{"compound": "C36H20Fe4O12P2S2", "space_group": "P-1, No. 2", "system": "Fe-57 Mossbauer data", "method": "r2SCAN+rVV10", "⟨δ⟩ relative to α-Fe [mm/s]": -0.21}